{"compound": "fassinaite (Pb2CO6S2)", "method": "DFT-r2SCAN", "energy above the convex hull [meV atom⁻¹]": 33, "cohesive energy E_c [eV per atom]": 4.62, "volumetric mass density [g cm⁻³]": 5.89, "E_form (SOC) [eV per atom]": -1.262, "observed": "density 5.947 g/cm³ (fassinaite, calculated from lattice parameters, X-ray)"}
{"compound": "RaTe2", "space_group": "C2/c", "method": "r²SCAN+rVV10", "energy above the convex hull [meV atom⁻¹]": 31, "cohesive energy E_c [eV per atom]": 3.56, "volumetric mass density [g cm⁻³]": 6.17, "E_form (SOC) [eV per atom]": -1.328}
{"compound": "BaTa2O3(AsO4)2", "space_group": "R-3m", "method": "DFT-r2SCAN", "energy above the convex hull [meV atom⁻¹]": 13, "cohesive energy E_c [eV per atom]": 5.87, "volumetric mass density [g cm⁻³]": 5.51, "E_form (SOC) [eV per atom]": -2.437}
{"compound": "KBaMnCl5", "space_group": "C2/c", "method": "r²SCAN+U+rVV10", "energy above the convex hull [meV atom⁻¹]": 131, "volumetric mass density [g cm⁻³]": 2.52}
{"compound": "Na6Ge2Se7", "space_group": "C2/c", "method": "r²SCAN+rVV10", "energy above the convex hull [meV atom⁻¹]": 0.0, "cohesive energy E_c [eV per atom]": 3.24, "volumetric mass density [g cm⁻³]": 3.59}
{"compound": "CoTcTiGe", "space_group": "F-43m", "method": "DFT-r2SCAN", "energy above the convex hull [meV atom⁻¹]": 69, "cohesive energy E_c [eV per atom]": 5.34, "volumetric mass density [g cm⁻³]": 8.78}
{"compound": "monoclinic potassium hexafluoroyttrate", "method": "DFT-r2SCAN", "energy above the convex hull [meV atom⁻¹]": 22, "cohesive energy E_c [eV per atom]": 4.77, "volumetric mass density [g cm⁻³]": 2.88}
{"compound": "AmNpBa2O6", "space_group": "Fm-3m", "method": "DFT-r2SCAN", "energy above the convex hull [meV atom⁻¹]": 40, "cohesive energy E_c [eV per atom]": 6.00, "volumetric mass density [g cm⁻³]": 8.20, "E_form (SOC) [eV per atom]": -3.243}
{"compound": "CsIrS2", "space_group": "R-3m", "method": "DFT-r2SCAN", "energy above the convex hull [meV atom⁻¹]": 18, "cohesive energy E_c [eV per atom]": 4.24, "volumetric mass density [g cm⁻³]": 7.21, "E_form (SOC) [eV per atom]": -0.810}
{"compound": "AgSeO3", "space_group": "P-1", "method": "r²SCAN+rVV10", "energy above the convex hull [meV atom⁻¹]": 105, "cohesive energy E_c [eV per atom]": 3.40, "volumetric mass density [g cm⁻³]": 4.84}
{"compound": "Rb2KMg3H9", "space_group": "R-3m", "method": "DFT-r2SCAN", "energy above the convex hull [meV atom⁻¹]": 14, "cohesive energy E_c [eV per atom]": 2.23, "volumetric mass density [g cm⁻³]": 2.19}
{"compound": "InAgF6", "space_group": "R-3", "method": "DFT-r2SCAN", "energy above the convex hull [meV atom⁻¹]": 41, "cohesive energy E_c [eV per atom]": 3.26, "volumetric mass density [g cm⁻³]": 5.03}
{"compound": "C5H7Cl3N2O", "space_group": "P21/c", "method": "r²SCAN+rVV10", "energy above the convex hull [meV atom⁻¹]": 178, "cohesive energy E_c [eV per atom]": 4.34, "volumetric mass density [g cm⁻³]": 1.70}
{"compound": "AuSrBaAs", "space_group": "F-43m", "method": "r²SCAN+rVV10", "energy above the convex hull [meV atom⁻¹]": 44, "cohesive energy E_c [eV per atom]": 3.86, "volumetric mass density [g cm⁻³]": 7.08, "E_form (SOC) [eV per atom]": -1.083}
{"compound": "PuAc2O6", "space_group": "Pnnm", "method": "DFT-r2SCAN", "energy above the convex hull [meV atom⁻¹]": 57, "cohesive energy E_c [eV per atom]": 6.30, "volumetric mass density [g cm⁻³]": 7.31, "E_form (SOC) [eV per atom]": -3.316}
{"compound": "C26H22N6", "space_group": "P-1", "method": "r²SCAN+rVV10", "energy above the convex hull [meV atom⁻¹]": 201, "cohesive energy E_c [eV per atom]": 5.18, "volumetric mass density [g cm⁻³]": 1.44}